SCAN run on Mn2Ba2O5 [P4/mmm] (remark: not the ground state) finished: net moment = 8.00 μB/formula unit
r2SCAN run on Ni7Ge [Cmmm] finished: total magnetic moment per formula unit = 3.61 μB